Calculated properties

formula; space group; method; result
Ta2FeRuAs2; Pm; r2SCAN; cell volume (24 atoms) 390.7 Å³
Fe6NO; R-3, #148; PBEsol; "cell volume (hexagonal axes) 234.4 Å³; number of atoms in the cell 24"